First-principles data

Y2Ti3O9 in Pna21
functional: DFT-r2SCAN
V/N: 12.0 Å3/atom

PtSnSe in Pca21
functional: DFT-PBE
mass per unit volume: 10.12 g/cm³
decomposition energy (negative if stable): -81 meV/atom
E_coh: 4.34 eV/atom